{"compound": "AgPtO3", "space_group": "Fd-3m", "method": "r²SCAN", "D(EF) [per eV per atom]": 0.54}
{"compound": "Sr3Cu2Sn4", "space_group": "C2/m, No. 12", "method": "r²SCAN", "D(EF) [per eV per atom]": 0.46}
{"compound": "La2Au4Al3Ge", "space_group": "P-4m2", "method": "r²SCAN", "D(EF) [per eV per atom]": 0.51}
{"compound": "La4RuIn12", "space_group": "Im-3m, No. 229", "method": "r²SCAN", "D(EF) [per eV per atom]": 0.60}
{"compound": "V6Ni7", "space_group": "R-3m, No. 166", "method": "r²SCAN", "D(EF) [per eV per atom]": 0.96}
{"compound": "Y3NiRh", "space_group": "P2_1/m, No. 11", "method": "r²SCAN", "D(EF) [per eV per atom]": 0.70}
{"compound": "Sc4MgRh2Pd", "space_group": "R-3m, No. 166", "method": "r²SCAN", "D(EF) [per eV per atom]": 0.62}
{"compound": "La6IrS5", "space_group": "C2/m, No. 12", "method": "r2SCAN+rVV10", "D(EF) [per eV per atom]": 0.61}
{"compound": "Ca2ScIrO6", "space_group": "P2_1/c, No. 14", "method": "r²SCAN", "D(EF) [per eV per atom]": 0.32}
{"compound": "NbFe4B2", "space_group": "Cmmm, No. 65", "method": "r²SCAN", "D(EF) [per eV per atom]": 0.36}
{"compound": "LaMgZn5", "space_group": "Pnma, No. 62", "method": "r²SCAN", "D(EF) [per eV per atom]": 0.41}
{"compound": "Ba3Mg3Al8", "space_group": "Immm, No. 71", "method": "r²SCAN", "D(EF) [per eV per atom]": 0.24}
{"compound": "ScHf6N8", "space_group": "Fm-3m, No. 225", "method": "r²SCAN", "D(EF) [per eV per atom]": 0.12}
{"compound": "YSc3Ga2", "space_group": "Pmc2_1, No. 26", "method": "r²SCAN", "D(EF) [per eV per atom]": 0.61}
{"compound": "Sc3CuAu2Zn3", "space_group": "P-62m, No. 189", "method": "r²SCAN", "D(EF) [per eV per atom]": 0.57}
{"compound": "ScIr3", "space_group": "I4/mmm, No. 139", "method": "r²SCAN", "D(EF) [per eV per atom]": 0.63}
{"compound": "ScTi2In", "space_group": "Cmcm, No. 63", "method": "r²SCAN", "D(EF) [per eV per atom]": 0.48}
{"compound": "Pd5InSe2", "space_group": "I4/mmm, No. 139", "method": "r2SCAN+rVV10", "D(EF) [per eV per atom]": 0.45}
{"compound": "NiRhP", "space_group": "P4/nmm, No. 129", "method": "r²SCAN", "D(EF) [per eV per atom]": 0.12}
{"compound": "Heusler Rh2MnGe", "space_group": "Fm-3m, No. 225", "method": "r²SCAN", "D(EF) [per eV per atom]": 0.28}
{"compound": "CuCo3Pd2Se8", "space_group": "R3m, No. 160", "method": "r²SCAN", "D(EF) [per eV per atom]": 0.49}
{"compound": "Sr2Ag3InSn4", "space_group": "P-4m2, No. 115", "method": "r²SCAN", "D(EF) [per eV per atom]": 0.24}
{"compound": "CaGa7", "space_group": "C2/m", "method": "r²SCAN", "D(EF) [per eV per atom]": 0.29}
{"compound": "Sc4MgSb5", "space_group": "Immm, No. 71", "method": "r2SCAN+rVV10", "D(EF) [per eV per atom]": 0.27}
{"compound": "Sr5Zn4Al", "space_group": "P4/mmm, No. 123", "method": "r²SCAN", "D(EF) [per eV per atom]": 0.65}
{"compound": "La2Pd9In", "space_group": "Cmmm", "method": "r²SCAN", "D(EF) [per eV per atom]": 0.45}
{"compound": "Sc3Zr3CuTe2", "space_group": "P-62m, No. 189", "method": "r²SCAN", "D(EF) [per eV per atom]": 0.92}
{"compound": "LaCuGaAl2", "space_group": "Imm2, No. 44", "method": "r²SCAN", "D(EF) [per eV per atom]": 0.28}
{"compound": "Ti6In2C", "space_group": "Fm-3m", "method": "r²SCAN", "D(EF) [per eV per atom]": 0.81}
{"compound": "Mg2GaAs", "space_group": "R-3m, No. 166", "method": "r²SCAN", "D(EF) [per eV per atom]": 0.25}
{"compound": "V2Ru", "space_group": "Cmcm", "method": "r²SCAN", "D(EF) [per eV per atom]": 0.57}
{"compound": "Rh4Pd", "space_group": "Immm, No. 71", "method": "r²SCAN", "D(EF) [per eV per atom]": 1.39}